First-principles data

Crystal, Symmetry, Case, Theory, Remark, Result
monoclinic CdMg2Se3, "Cc, monoclinic", "F_Se defect, 4a (0.37, 0.09, 0.12), allowed μ_i giving the lowest defect ΔH_f", r²SCAN+rVV10 with HSE06 band edges, further charges may be stable, midgap formation energy 1.21 eV
hexagonal MoZnN2, "P63mc, hexagonal", -, r²SCAN with spin–orbit coupling, "The undoped crystal's own electrons and holes change the coefficient by 10 μV/K or more up to 10¹⁹ per cm³ at 300 K, up to 10²⁰ at 600 K and up to 10²⁰ at 900 K, and the second set's often at heavier doping and lower temperature too. Those values, of which some even have their sign reversed, hang on the gap, and on giving electrons and holes the same relaxation time. r2SCAN usually makes a gap too narrow. HSE06 gives these bands a gap of 0.53 eV", "undoped thermopower at 300 K with ∇T along a -53 μV/K; undoped thermopower at 600 K with ∇T along a -56 μV/K; undoped thermopower at 900 K with ∇T along a -51 μV/K; S_c (undoped, 600 K) -147 μV/K; S_c (undoped, 900 K) -140 μV/K"
tetragonal TaPaRb2O6, "P4mm, tetragonal", -, DFT (r2SCAN), -, density-of-states mass of conduction electrons 14 m0; electron effective density of states (Nc) at 300 K 1.3e+21 cm⁻³; energy separation between the two lowest conduction bands 0.08 eV; effective mass (holes) 2.8 m0; effective hole mass for density of states calculations 5.5 m0; effective DOS N_v (T = 300 K) 3.2e+20 cm⁻³
Ba2(TeO2)(TeO3), Pm, -, DFT (r2SCAN), -, static k value 11.0